DFT results

Ir1 P1 Sr2 in P21/m was studied in r2SCAN+rVV10, where its unscreened intraband plasma energy equals 1.68 eV, its unscreened plasma energy (minimum over polarisation directions) equals 0.47 eV, its lowest plasmon excitation energy equals 12.30 eV, its total solar absorptance of an opaque surface equals 60 %, its visible light transmittance of a 10 nm film equals 44 % and its spectral width of the indefinite-permittivity range equals 0.00 eV. Within r²SCAN, Au1 In1 La1 Mg2 in I4mm is found to have an unscreened intraband plasma energy of 4.66 eV, an unscreened plasma energy (minimum over polarisation directions) of 4.16 eV, a lowest plasmon excitation energy of 11.14 eV, a negative of the ratio of the real to the imaginary part of the permittivity at 633 nm of 0.55, a total solar absorptance of an opaque surface of 35 % and a visible light transmittance of a 10 nm film of 32 %. Ga3 La1 Rh1 in Cmcm was studied in r²SCAN, where its unscreened intraband plasma energy equals 3.48 eV, its unscreened plasma energy (minimum over polarisation directions) equals 2.90 eV, its lowest plasmon excitation energy equals 13.70 eV, its negative of the ratio of the real to the imaginary part of the permittivity at 633 nm equals 0.02, its total solar absorptance of an opaque surface equals 45 % and its visible light transmittance of a 10 nm film equals 28 %. Co3Si in Pmmn was studied in r²SCAN, where its unscreened intraband plasma energy equals 5.16 eV, its unscreened plasma energy (minimum over polarisation directions) equals 4.62 eV, its lowest plasmon excitation energy equals 20.08 eV, its negative of the ratio of the real to the imaginary part of the permittivity at 633 nm equals 0.36, its total solar absorptance of an opaque surface equals 34 % and its visible light transmittance of a 10 nm film equals 21 %. Within r²SCAN, Mg3 Pt12 Sb1 in P4/mmm is found to have an unscreened intraband plasma energy of 4.04 eV, an unscreened plasma energy (minimum over polarisation directions) of 3.07 eV, a lowest plasmon excitation energy of 19.44 eV, a negative of the ratio of the real to the imaginary part of the permittivity at 633 nm of 0.18, a total solar absorptance of an opaque surface of 36 % and a visible light transmittance of a 10 nm film of 16 %. Sr3Cu2P4 in C2/m was studied in r²SCAN, where its unscreened intraband plasma energy equals 1.86 eV, its unscreened plasma energy (minimum over polarisation directions) equals 0.76 eV, its lowest plasmon excitation energy equals 13.82 eV, its total solar absorptance of an opaque surface equals 59 %, its visible light transmittance of a 10 nm film equals 41 % and its spectral width of the indefinite-permittivity range equals 0.35 eV. Within r²SCAN, Ca4 Cu3 Rh1 in Pmm2 is found to have an unscreened intraband plasma energy of 3.63 eV, an unscreened plasma energy (minimum over polarisation directions) of 2.60 eV, a lowest plasmon excitation energy of 6.49 eV, a negative of the ratio of the real to the imaginary part of the permittivity at 633 nm of 0.37, a total solar absorptance of an opaque surface of 40 % and a visible light transmittance of a 10 nm film of 37 %. Within r²SCAN, Sr2IrAgC in P4/mmm is found to have an unscreened intraband plasma energy of 4.26 eV, an unscreened plasma energy (minimum over polarisation directions) of 2.13 eV, a lowest plasmon excitation energy of 12.74 eV, a total solar absorptance of an opaque surface of 49 %, a visible light transmittance of a 10 nm film of 39 % and a spectral width of the indefinite-permittivity range of 0.43 eV. Within r²SCAN, Ba2 Cu1 Ge3 Pt4 in P-4m2 is found to have an unscreened intraband plasma energy of 4.33 eV, an unscreened plasma energy (minimum over polarisation directions) of 3.12 eV, a lowest plasmon excitation energy of 12.50 eV, a negative of the ratio of the real to the imaginary part of the permittivity at 633 nm of 0.23, a total solar absorptance of an opaque surface of 42 % and a visible light transmittance of a 10 nm film of 36 %. Bi1 Pd1 Sr1 in I41md was studied in r2SCAN+rVV10, where its unscreened intraband plasma energy equals 3.50 eV, its unscreened plasma energy (minimum over polarisation directions) equals 3.16 eV, its lowest plasmon excitation energy equals 10.81 eV, its negative of the ratio of the real to the imaginary part of the permittivity at 633 nm equals 0.21 and its total solar absorptance of an opaque surface equals 54 %. Mg4 Zn5 in I4/mmm was studied in r²SCAN, where its unscreened intraband plasma energy equals 7.80 eV, its unscreened plasma energy (minimum over polarisation directions) equals 7.54 eV, its lowest plasmon excitation energy equals 11.76 eV, its negative of the ratio of the real to the imaginary part of the permittivity at 633 nm equals 1.6, its total solar absorptance of an opaque surface equals 13 % and its visible light transmittance of a 10 nm film equals 16 %. Y6PTe3S2 in C2/m was studied in r2SCAN+rVV10, where its unscreened intraband plasma energy equals 3.02 eV, its unscreened plasma energy (minimum over polarisation directions) equals 1.84 eV, its lowest plasmon excitation energy equals 16.61 eV, its total solar absorptance of an opaque surface equals 53 %, its visible light transmittance of a 10 nm film equals 43 % and its spectral width of the indefinite-permittivity range equals 0.76 eV. Within r2SCAN+rVV10, CoTh2Br2 in C2/m is found to have an unscreened intraband plasma energy of 2.37 eV, an unscreened plasma energy (minimum over polarisation directions) of 0.22 eV, a lowest plasmon excitation energy of 1.76 eV, a transparency window width above the plasmon energy of 0.00 eV, a total solar absorptance of an opaque surface of 65 % and a visible light transmittance of a 10 nm film of 45 %. Within r²SCAN, C1 Co1 Y1 in P4/mmm is found to have an unscreened intraband plasma energy of 2.35 eV, an unscreened plasma energy (minimum over polarisation directions) of 1.80 eV, a lowest plasmon excitation energy of 16.27 eV, a negative of the ratio of the real to the imaginary part of the permittivity at 633 nm of 0.01, a total solar absorptance of an opaque surface of 50 % and a visible light transmittance of a 10 nm film of 28 %. CaY5In6 in Immm was studied in r²SCAN, where its unscreened intraband plasma energy equals 3.52 eV, its unscreened plasma energy (minimum over polarisation directions) equals 3.42 eV, its lowest plasmon excitation energy equals 12.28 eV, its negative of the ratio of the real to the imaginary part of the permittivity at 633 nm equals 0.04, its total solar absorptance of an opaque surface equals 40 % and its visible light transmittance of a 10 nm film equals 17 %. Within r²SCAN, Zr3Rh4 in R-3 is found to have an unscreened intraband plasma energy of 2.53 eV, an unscreened plasma energy (minimum over polarisation directions) of 2.47 eV, a lowest plasmon excitation energy of 11.12 eV, a total solar absorptance of an opaque surface of 43 %, a visible light transmittance of a 10 nm film of 21 % and a spectral width of the indefinite-permittivity range of 0.00 eV.